Computed values

Calculations on Y2Ir4GaSn3 (P-4m2) with r²SCAN yield a n(Ga 4p) per atom summed over filled states of 2.2, a normalized first moment of the occupied Ga 4p projected density of states about E_F of -3.67 eV, a n(Sn 5s) per atom summed over filled states of 1.3, a normalized first moment of the occupied Sn 5s projected density of states about E_F of -8.40 eV, a n(Sn 5p) per atom summed over filled states of 2.7 and a normalized first moment of the occupied Sn 5p projected density of states about E_F of -3.77 eV.
Calculations on ordered Na2Al0.5Ga0.5F5 (#12) with CAM-B3LYP yield a calculated minimum direct energy gap of 11.41 eV and a median of the optical transition energies of 21.77 eV.
Calculations on CdCl2-type CdBr2 with r2SCAN+rVV10 yield a distance between the nearest cadmium and bromine atoms of 2.78 angstrom.
With HSE, we obtain for the (100) surface of In2Sn3S7 (P21/m) (ending in S over SnS, from the bulk band edges) a surface EA of 4.83 eV.
With r²SCAN, we obtain for ScPt5B (P4/mmm) a DOS(E_F) of 0.47 per eV per atom.
With r²SCAN, we obtain for EuBi2O4Br (#123) (at 300 K) an a-axis lattice thermal conductivity of a single 100 nm grain of 7.5 W/(m K), an intragranular κ_lat along the b axis (grain size 100 nm) of 7.5 W/(m K) and a phonon thermal conductivity in the c direction inside one 100 nm grain of 0.87 W/(m K).
With DD-RSH-CAM, we obtain for the point defect Ni_i in ZrO2 (#137) (remark: further charges may be stable) a spectral width of the emission at T = 300 K (h⁺ capture, initial q = +1) of 0.77 eV.
Calculations on C12H16N2O4 (#14) with r2SCAN+rVV10 yield an electron effective mass m_n* (density of states) of 12 m_e, an effective conduction band density of states (300 K) of 1e+21 cm^-3, a splitting between the lowest and second-lowest conduction bands of 0.00 eV, an effective mass (holes) of 4.3 m_e, a hole DOS effective mass of 4.3 m_e and a hole effective density of states (Nv) at 300 K of 2.2e+20 cm^-3.
With r2SCAN+rVV10 shifted to the HSE06 gap, we obtain for Ho7FeI12 (#148) a long-wavelength refractive index of 2.76, a high-frequency relative permittivity of 7.59, a RI at 589 nm of 2.74, a Δn(λ → ∞) of 0.242, an optical birefringence at 589 nm of 0.171 and an absorption threshold for vertical transitions at α = 1 μm⁻¹ of 0.60 eV.
Calculations on NbMn (#221) with r²SCAN yield a distance between the nearest niobium and manganese atoms of 2.64 angstrom.
Calculations on HgZn3Se3Te (Pmm2) with HISS yield a CBM effective mass of 0.12 m_e.
With r²SCAN, we obtain for P2SeO7 (Pa-3) an energy spacing of the two uppermost valence bands of 0.00 eV.